Calculated properties

Q: What does r²SCAN+rVV10 give for ZnB₄N₄ (P-6m2, no. 187)?
A: The polarization contrast in reflectance at 1550 nm is 26 points.